Computed values

r²SCAN predicts that Ba₇V₄O₁₇ (R3̄m, #166) has a volume of 18.2 Å³/atom. r²SCAN gives Sc₁₀Bi₃Sb₃ (P6̄2m, #189) a volume of 23.6 Å³/atom.